tetragonal SrHgTi2O6 (space group P42/nmc, No. 137), gap: HSE06, wavelength: 589, thickness: 500; r2SCAN with spin-orbit coupling, by independent particles and with the shift to HSE06's gap, at long wavelengths; long-wavelength refractive index (IPA + SOC): 2.42; long-wavelength birefringence in the independent-particle approximation with spin-orbit coupling: 0.053